compound	symmetry	system	functional	result
monoclinic NiPS	No. 14	(010) facet, 5.5 Å film	PBEsol+DMFT	Sommerfeld coefficient γ 7.626 mJ/(mol K²)
V4CN	C2/m	-	DFT (r2SCAN)	energy above the ground-state hull 28 meV per atom; E_coh 5.99 eV atom⁻¹; electronic density of states at the Fermi level N(EF) 0.57 per eV per atom; Sommerfeld parameter γ from the bare DOS at EF 8.10 mJ/(mol K²); volumetric mass density 6.01 g/cc
tetragonal VW2Mo5	No. 139	-	DFT (r2SCAN)	energy above the ground-state hull 7 meV per atom; E_coh 6.15 eV atom⁻¹; electronic density of states at the Fermi level N(EF) 0.47 per eV per atom; Sommerfeld parameter γ from the bare DOS at EF 8.96 mJ/(mol K²); volumetric mass density 12.09 g/cc; E_form (SOC) -0.052 eV atom⁻¹
stannite Cu2CdSnS4	I-42m	-	DFT (PBEsol)	lowest optical phonon frequency at Γ (imaginary shown as negative) 59.83 cm-1; mean linear thermal expansivity at 300 K 6.914 ppm/°C; Grüneisen constant γ at 300 K 0.845; constant-pressure heat capacity (Cp) at 300 K 184.24 J/(mol K); standard entropy at 298.15 K 269.44 J/(mol K)
ZrRu2	P63/mmc	-	DFT (r2SCAN)	energy above the ground-state hull 80 meV per atom; E_coh 6.49 eV atom⁻¹; electronic density of states at the Fermi level N(EF) 0.96 per eV per atom; Sommerfeld parameter γ from the bare DOS at EF 6.75 mJ/(mol K²); volumetric mass density 9.93 g/cc
orthorhombic Mg8Au2Ge	No. 71	-	DFT (r2SCAN)	energy above the ground-state hull 83 meV per atom; E_coh 2.55 eV atom⁻¹; electronic density of states at the Fermi level N(EF) 0.29 per eV per atom; Sommerfeld parameter γ from the bare DOS at EF 7.5 mJ/(mol K²); volumetric mass density 5.12 g/cc; E_form (SOC) -0.342 eV atom⁻¹
monoclinic ZrTaWMo	No. 6	-	PBEsol+DMFT	Sommerfeld coefficient γ 9.900 mJ/(mol K²)
Y8ZnC4	C2/m	-	DFT (r2SCAN)	energy above the ground-state hull 103 meV per atom; E_coh 5.31 eV atom⁻¹; electronic density of states at the Fermi level N(EF) 0.42 per eV per atom; Sommerfeld parameter γ from the bare DOS at EF 12.9 mJ/(mol K²); volumetric mass density 4.80 g/cc